DFT results

Crystal & Symmetry & Theory & Result \\
\hline
magnesium gallium nitride MgGa₂N₂ & #166 & MACE-MPA-0 (machine-learned potential) & cell volume V (hexagonal axes) 178.7 Å³; number of formula units Z 3; volume per atom 11.92 Å³ \\
aluminum titanium oxide AlTi₃O₈ & #12 & r2SCAN+U & cell volume V 535.7 Å³; number of atoms in the cell 48 \\